{"compound": "Mn2Co2Al7", "space_group": "C2/m", "system": "silicon dissolved at low concentration", "method": "r²SCAN", "remark": "it replaces Al; with a chemical potential of -0.24 eV for the replaced atom", "E_sol relative to the pure solute element [eV]": -0.21}
{"compound": "CaBi6V4O20", "space_group": "P-1", "method": "r2SCAN with spin–orbit coupling", "SOC-induced valence-band spin splitting [meV]": 0.00, "linear spin-splitting coefficient for holes [eV Å]": 0.00, "CB spin splitting [meV]": 0.00, "CB spin-splitting coefficient α [eV Å]": 0.00}